Simulation summary

Task: estimate the HSE06 with spin–orbit coupling result for holes in Ba3Al2P4 (space group C2/c).
Answer: Seebeck coefficient at 300 K (doping 1e+18 per cm³) 479 μV/K, Seebeck coefficient at 300 K (doping 1e+19 per cm³) 285 μV/K, Seebeck coefficient at 300 K (doping 1e+20 per cm³) 123 μV/K and Seebeck coefficient at 300 K (doping 1e+21 per cm³) 43 μV/K

Q: What does r2SCAN with spin–orbit coupling give for electrons in the conduction band of stannite SnCdAg2S4 (remark: The undoped crystal's own electrons and holes change the coefficient by 10 μV/K or more up to 10¹⁸ per cm³ at 900 K, and the second set's often at heavier doping and lower temperature too. Those values hang on the gap, and on giving electrons and holes the same relaxation time. r2SCAN usually makes a gap too narrow. HSE06 gives these bands a gap of 1.31 eV)?
A: The Seebeck coefficient at 300 K (doping 1e+18 per cm³) is -241 μV/K, the Seebeck coefficient at 300 K (doping 1e+19 per cm³) is -89 μV/K and the Seebeck coefficient at 300 K (doping 1e+20 per cm³) is -27 μV/K.

Task: estimate the r2SCAN with spin–orbit coupling result for holes in Bi7O5F11 (space group C2) (remark: The holes are so heavy that they may hop rather than move in bands, which the calculation assumes).
Answer: Seebeck coefficient at 300 K (doping 1e+18 per cm³) 763 μV/K, Seebeck coefficient at 300 K (doping 1e+19 per cm³) 565 μV/K, Seebeck coefficient at 300 K (doping 1e+20 per cm³) 366 μV/K and Seebeck coefficient at 300 K (doping 1e+21 per cm³) 159 μV/K

Q: What does HSE06 with spin–orbit coupling give for electrons in the conduction band of TiP2O6F2 (space group P-3m1)?
A: The Seebeck coefficient at 300 K (doping 1e+18 per cm³) is -606 μV/K, the Seebeck coefficient at 300 K (doping 1e+19 per cm³) is -408 μV/K, the Seebeck coefficient at 300 K (doping 1e+20 per cm³) is -215 μV/K and the Seebeck coefficient at 300 K (doping 1e+21 per cm³) is -63 μV/K.

Task: estimate the HSE06 with spin–orbit coupling result for electrons in the conduction band of orthorhombic dicalcium silicide.
Answer: Seebeck coefficient at 300 K (doping 1e+18 per cm³) -366 μV/K, Seebeck coefficient at 300 K (doping 1e+19 per cm³) -181 μV/K, Seebeck coefficient at 300 K (doping 1e+20 per cm³) -88 μV/K and Seebeck coefficient at 300 K (doping 1e+21 per cm³) -33 μV/K

Q: What does r2SCAN with spin–orbit coupling give for electrons in the conduction band of CuLa3SiS7 (space group P6_3)?
A: The Seebeck coefficient at 300 K (doping 1e+18 per cm³) is -548 μV/K, the Seebeck coefficient at 300 K (doping 1e+19 per cm³) is -351 μV/K and the Seebeck coefficient at 300 K (doping 1e+20 per cm³) is -163 μV/K.

Task: estimate the r2SCAN with spin–orbit coupling result for electrons in the conduction band of ZnCuYAs2 (space group P3m1) (remark: The undoped crystal's own electrons and holes change the coefficient by 10 μV/K or more up to 10¹⁸ per cm³ at 300 K, up to 10¹⁹ at 600 K and up to 10²⁰ at 900 K, and the second set's often at heavier doping and lower temperature too. Those values, of which some even have their sign reversed, hang on the gap, and on giving electrons and holes the same relaxation time. r2SCAN usually makes a gap too narrow. HSE06 gives these bands a gap of 0.37 eV).
Answer: Seebeck coefficient at 300 K (doping 1e+18 per cm³) -199 μV/K, Seebeck coefficient at 300 K (doping 1e+19 per cm³) -307 μV/K, Seebeck coefficient at 300 K (doping 1e+20 per cm³) -142 μV/K and Seebeck coefficient at 300 K (doping 1e+21 per cm³) -66 μV/K

Task: estimate the r2SCAN with spin–orbit coupling result for electrons in the conduction band of Al4Zr2C5 (space group R-3m) (remark: The undoped crystal's own electrons and holes change the coefficient by 10 μV/K or more up to 10²¹ per cm³ at 300 K, up to 10²¹ at 600 K and up to 10²¹ at 900 K, and the second set's often at heavier doping and lower temperature too. Those values hang on the overlap, and on giving electrons and holes the same relaxation time. r2SCAN can close a real gap. HSE06 gives these bands no gap).
Answer: Seebeck coefficient at 300 K (doping 1e+18 per cm³) -3 μV/K, Seebeck coefficient at 300 K (doping 1e+19 per cm³) -3 μV/K, Seebeck coefficient at 300 K (doping 1e+20 per cm³) -3 μV/K and Seebeck coefficient at 300 K (doping 1e+21 per cm³) -4 μV/K